Computed values

Cd₃F₁₂K₄Na (space group #229) | r²SCAN | T_ord (mean field): 134 K
Pd₅Pt₅Zr₂ (space group #12) | r²SCAN | Drude plasma frequency: 3.27 eV | rms Fermi velocity ⟨v_F²⟩^(1/2): 3.32 ×10⁵ m/s | ρ0λ product: 17.4 ×10⁻¹⁶ Ω m² | minimum plasma energy ħω_p: 3.02 eV | maximum plasma energy ħω_p: 3.54 eV | product of resistivity and electron mean free path along the most favourable axis: 15.9 ×10⁻¹⁶ Ω m²
Hf₄NiP (space group #124), (001) face, top layer a half layer of NiP, then 4 Hf | r²SCAN | mean in-plane tensile surface stress: 1.2 N/m
Fr₄O₅Rh (space group #79) | r²SCAN | average Bader volume per Fr atom: 37.7 Å^3 | average Bader volume per Rh atom: 12.7 Å^3 | average Bader volume per O atom: 16.3 Å^3
La₃P₂ (space group #166), (112̄0) face, 6.2 Å thin film | r²SCAN | surface energy σ: 1.0 J/m2
La7Ti8O24 (space group R32) | r²SCAN | D_calc: 5.98 g/cc | decomposition energy ΔEd (compound minus competing phases): 2 meV/atom | E_coh: 6.97 eV atom⁻¹ | density of states at the Fermi level: 0.23 per eV per atom
NdPt₃ (space group #221) | PBEsol (remark: 4f moments left out) | magnetic moment per atom: 0.0 μB per atom
Sb₁₂Te₈₈ glass | r²SCAN+rVV10 (remark: a learned potential made the glass; this method failed its lab check; its conductivities tend to be low) | κAF(300 K): 0.158 W/mK | thermal diffusivity a (T = 300 K): 0.139 mm²/s
AlInLa₂O₆ (space group #14) | r²SCAN | electron effective mass along b: 0.55 m_e | electron effective mass perpendicular to the ab plane: 0.69 m_e | electron effective mass along a: 0.84 m_e
N₆Nb₅ (space group #193) | r²SCAN | ε2 at 3 eV excluding the intraband (Drude) term: 11 | ε2 at 5 eV excluding the intraband (Drude) term: 10
Cu2Se3 (space group Fdd2) | r²SCAN+rVV10 | D_calc: 5.95 g/cc | decomposition energy ΔEd (compound minus competing phases): 107 meV/atom | E_coh: 3.33 eV atom⁻¹ | density of states at the Fermi level: 0.35 per eV per atom
a-ZrO₂/GaN gate stack | dielectric-dependent PBE0 (remark: a learned potential made the glass) | theoretical gate dielectric bandgap: 5.45 eV